First-principles data

According to PBEsol+DMFT, B2 cobalt aluminide (strained +3.6% in shear between [110] and [001]) has a largest lasting moment of a d shell in the paramagnet of 0.132 μB, a largest instantaneous moment of a d shell of 1.315 μB and a mass enhancement of the quasiparticles of 1.388.
At the DFT (LDA) level, tetragonal LuCoIrGe2 (No. 119) (at the lattice parameters of LaCoIrGe2) shows a calculated band gap of 0.00 eV.
At the DFT-r2SCAN level, Ti2VFe3 (P4/mmm) shows a plasma frequency of 5.09 eV, a rms Fermi velocity of 4.75 ×10⁵ m/s, a resistivity times mean free path of 9.59 ×10⁻¹⁶ Ω m², a lowest plasma frequency of 5.05 eV, a highest plasma frequency of 5.11 eV and a resistivity times mean free path along best axis of 9.46 ×10⁻¹⁶ Ω m².
According to AM05, monoclinic Lu3Pd6Ag2Au (No. 12) (remark: doubtful: it includes the strain energy of another functional's geometry) has a formation energy of -0.76 eV per atom.
At the HSEsol level, triclinic C3H6N8 (No. 2) (P = 0.5 GPa) (remark: doubtful) shows a hole mass (harmonic mean over directions) of 2.490 m_e.
According to r2SCAN shifted to the HSE06 gap, tetragonal Ag2FeSnS4 (No. 121) has a refractive index at long wavelengths of 2.65, an electronic permittivity of 7.01, a refractive index at 589 nm of 3.11, a birefringence at long wavelengths of 0.023, a birefringence at 589 nm of 0.367 and an onset of direct absorption at 1 per μm of 1.71 eV.
At the HSEsol level, tetragonal MgNb2Ni3 (No. 123) ((001) biaxial strain, ε = +0.8%) shows a calculated band gap of 0.00 eV.
According to DFT-HSE06, Li2MnUTe4 (P2/m) has a calculated least direct gap of 1.08 eV.
According to PET-MAD-S 1.6 (machine-learned potential), TiNbRh6Tl4 (Cmmm) has a formation energy of -0.25 eV per atom.
At the DFT-r2SCAN level, V_O^{0} (next to 3 Fe and 1 Mn) in cubic CuMnFe4O8 (No. 216) (supercell of 28 atoms) shows a density of states within about 0.4 eV of the Fermi level of 0.453 states/eV per atom, a spin polarisation near the Fermi level of 34.58 %, a net spin moment of the cell of 47.84 μB and a largest spin moment on one atom of 4.151 μB.
At the DFT-r2SCAN level, orthorhombic YZrCu (No. 63) shows a permittivity at 633 nm (ε1) of -1.3 and a permittivity at 633 nm (ε2) of 20.
According to DFT-r2SCAN, a (100)-oriented cubic MgAg2Ga surface (No. 225) (terminated by a half layer of Ag over MgGa) has a work function of 4.22 eV.
At the MACE-MPA-0 (machine-learned potential) level, tetragonal SrAuP (No. 109) shows a lowest optical phonon at the zone centre (negative if imaginary) of 49.83 cm⁻¹.
According to DFT-r2SCAN, orthorhombic sodium chromate (Na2CrO4) (No. 63) has an isochoric specific heat at 298 K of 0.823 J/(g K).
According to r2SCAN+rVV10, amorphous Al2O3-ZrO2 (43.9 mol% Al2O3, balance ZrO2) (remark: a learned potential made the glass) has a Cahill-Pohl minimum thermal conductivity at 300 K of 1.2 W/(m K), a Cahill-Pohl minimum thermal conductivity at high temperature of 1.5 W/(m K), a longitudinal speed of sound of 6.73 km/s and a transverse speed of sound of 3.61 km/s.
At the rev-vdW-DF2 level, an isolated sheet of orthorhombic thallium fluoride (TlF) (No. 57) (thickness of 2 layers) shows a surface ionization energy of 5.86 eV.
At the DFT-r2SCAN level, amorphous HfO2-SrO-SiO2 (15 mol% SrO and 12 mol% SiO2, balance HfO2) (remark: a learned potential made the glass) shows a static dielectric constant of 15.091.
At the DFT-PBEsol level, hexagonal MgZr6Bi2 (No. 189) shows a density of states within about 0.2 eV of the Fermi level of 0.705 states/eV per atom, a shear modulus (Hill average) of 43.81 GPa, a Young's modulus (Hill average) of 114.9 GPa, an elastic constant C11 of 163.3 GPa, an elastic constant C12 of 77.93 GPa and an elastic constant C13 of 80.61 GPa.
At the DFT-r2SCAN level, tetragonal TaCrIr2 (No. 139) shows a quadrupole coupling size (Cr) of 5.71 MHz and a highest NQR line (Cr) of 2.99 MHz.
According to DFT-r2SCAN, trigonal SrRuIrO6 (No. 149) (at 300 kelvin) has a frequency below which heat is carried in 100 nm grains (50%) of 69 cm-1 and a frequency below which heat is carried in 100 nm grains (90%) of 195 cm-1.
At the DFT-HSE06 level, monoclinic LiTlBa2Mg4W2O8(PO4)4 (No. 5) shows a calculated band gap of 3.65 eV.
At the DFT-r2SCAN level, tetragonal CaLa2Ta2N6 (No. 139) shows a volume of 14.8 Å³ per atom.
At the DFT-r2SCAN level, Dy2Mn3Cu9P7 (P-6) shows a permittivity at 633 nm (ε1) of 9.8 and a permittivity at 633 nm (ε2) of 23.
At the DFT (LDA) level, orthorhombic ZnPt2In (No. 25) shows a volume of 15.5 Å³ per atom.
According to r2SCAN + spin-orbit coupling, holes in monoclinic Sr2SnBiP (No. 11) (remark: The undoped crystal's own electrons and holes change the coefficient by 10 μV/K or more up to 10¹⁹ per cm³ at 600 K and up to 10²⁰ at 900 K, and the second set's often at heavier doping and lower temperature too. Those values, of which some even have their sign reversed, hang on the gap, and on giving electrons and holes the same relaxation time. r2SCAN usually makes a gap too narrow. HSE06 gives these bands a gap of 0.40 eV) has a Seebeck coefficient at 600 K (doping 1e+18 per cm³) of -140 μV/K, a Seebeck coefficient at 600 K (doping 1e+19 per cm³) of 309 μV/K, a Seebeck coefficient at 600 K (doping 1e+20 per cm³) of 205 μV/K and a Seebeck coefficient at 600 K (doping 1e+21 per cm³) of 64 μV/K.
According to SevenNet-0 (machine-learned potential), tetragonal Ti4FeNi3 (No. 123) has a shear modulus (Hill average) of 28.34 GPa, a Young's modulus (Hill average) of 80.81 GPa, an elastic constant C11 of 216.9 GPa, an elastic constant C12 of 166.9 GPa, an elastic constant C13 of 165.3 GPa and an elastic constant C33 of 209.2 GPa.
At the DFT-r2SCAN level, HfZr3C3N (R3m) shows a reflectance (450 nm) of 37 %, a reflectance (550 nm) of 37 %, a reflectance (633 nm) of 30 % and a reflectance (650 nm) of 28 %.
According to r2SCAN+U, monoclinic Cu2MnTi2O8 (No. 5) has a density of 4.85 g/cm³ and an energy above competing phases of 73 meV/atom.
According to r2SCAN+rVV10, monoclinic Sb3Se4 (No. 12) has an elastic constant (C46) of 16.1 GPa.
According to DFT-HSE06, monoclinic ordered Na2.5Li0.5FeCO7P (No. 6) has a calculated least direct gap of 4.00 eV.
According to DFT-r2SCAN, trigonal RbHo(SeO4)2 (No. 147) has a field gradient Vzz (Rb) of 3.00 ×10²¹ V/m², a field gradient's asymmetry (Rb) of 0.00, a quadrupole coupling size (Rb) of 9.69 MHz, a highest NQR line (Rb) of 4.84 MHz, a field gradient Vzz (Se) of -6.72 ×10²¹ V/m² and a field gradient's asymmetry (Se) of 0.00.
According to r2SCAN+rVV10, monoclinic ordered La3AsSe1.5S0.5 (No. 12) has a formation energy of -2.19 eV per atom.